Computed values

Al2Ti2O7 in Fd-3m / N12 / volume: 10 Å³ per atom
SrPdTeO6 in P312, at 300 kelvin / DFT-r2SCAN / lattice thermal conductivity (a): 12 W/(m K) / lattice thermal conductivity (b): 12 W/(m K) / lattice thermal conductivity (c): 4.8 W/(m K)
La6CO5 in C2/m / DFT-r2SCAN / bulk modulus: 126 GPa
HfNb5 in Cmmm, on the lattice of TaNb5 / DFT-HSE06 / density of states within about 0.2 eV of the Fermi level: 1.179 states/eV per atom
Ca4MgSe5 in R-3m / r2SCAN+rVV10 / bulk over shear modulus: 1.52 / longitudinal sound speed: 5.20 km/s / transverse sound speed: 3.08 km/s / mean sound speed: 3.41 km/s / Debye temperature: 349 K / minimum lattice thermal conductivity: 0.75 W/(m K)
Fe3RuPt12 in P4/mmm / DFT-r2SCAN / largest spin moment within a sphere: 3.60 μB
Nb2Ni2In in P4/mbm / DFT-r2SCAN / plasma frequency: 2.47 eV / rms Fermi velocity: 2.30 ×10⁵ m/s / resistivity times mean free path: 20.8 ×10⁻¹⁶ Ω m² / lowest plasma frequency: 2.04 eV / highest plasma frequency: 3.17 eV / resistivity times mean free path along best axis: 12.8 ×10⁻¹⁶ Ω m²
CaLaMnNbO6 in Pc / r2SCAN+U / formation energy: -3.2 eV per atom
PaHSeI in R3m / r2SCAN+rVV10 / colour CIELAB (L*): 57 / colour CIELAB (a*): 0.00 / colour CIELAB (b*): -8 / colour CIELAB (C*): 8
Mg2Si in P-62m / DFT-r2SCAN / elastic constant (C11): 122 GPa / elastic constant (C12): 36.6 GPa / elastic constant (C13): 29.8 GPa / elastic constant (C33): 116 GPa / elastic constant (C44): 30.4 GPa
Mg3Pd12Al in P4/mmm / DFT-r2SCAN / colour CIELAB (L*): 82 / colour CIELAB (a*): 1 / colour CIELAB (b*): -1 / colour CIELAB (C*): 1
Y2Zr5O13 in P1, spin polarisation off / DFT-HSE06 / calculated band gap: 5.6 eV
amorphous Fe60B20P12Co8 / DFT-r2SCAN (remark: a learned potential made the glass; this method failed its lab check) / vibrational thermal conductivity at 300 K: 0.82 W/(m K)
SrCaO2 in I41/amd, Co on Ca's site, in the growth that favours it most / r2SCAN with HSE06 band edges / formation energy with Fermi level in mid gap: 0.95 eV
Ti2V11 in R-3m / DFT-r2SCAN / net magnetic moment: 0.1 μB per atom
Ba2IrPtN in P4/mmm / r2SCAN+rVV10 / quadrupole coupling size (N): 2.33 MHz / highest NQR line (N): 1.75 MHz